Simulation summary

We ran PBEsol on Sc7GaN8 (P-6m2) and found that its unit-cell volume is 207.0 Å³ and its number of formula units Z is 1.
We ran HSE06 on RbSrCl3 (P4/mbm) and found that its unit-cell volume is 346.3 Å³ and its number of atoms in the cell is 10.
We ran PBEsol on Nb3W6Ta2Mo (Immm) and found that its unit-cell volume (Z = 2) is 390.9 Å³ and its volume per atom is 16.29 Å³.
When LuHgBr3 (Pm-3m) is calculated with r2SCAN, the unit-cell volume (5 atoms) is 164.3 Å³.
When Hf4Zr6Ir9AuGe2Sb8 (Cm) is calculated with r2SCAN+rVV10, the unit-cell volume (Z = 2) is 1237 Å³.
We ran MS-PBEl on MgNbPt2 (Cmmm) and found that its unit-cell volume is 125.8 Å³ and its number of atoms in the cell is 8.
We ran PBEsol on CoWF6 (R-3) (remark: doubtful) and found that its unit-cell volume (hexagonal axes, 24 atoms) is 328.0 Å³.
When Fe2Co5Ni (P4/mmm) is calculated with PBEsol, the unit-cell volume is 84.47 Å³ and the number of atoms in the cell is 8.